First-principles data

monoclinic Ba4Ir3O10 (space group No. 14) | r2SCAN | shear modulus: 42.2 GPa | Young's modulus: 112 GPa | Poisson coefficient: 0.33 | crystal density: 8.38 g/cc | B: 110 GPa | Ranganathan–Ostoja-Starzewski anisotropy index: 0.08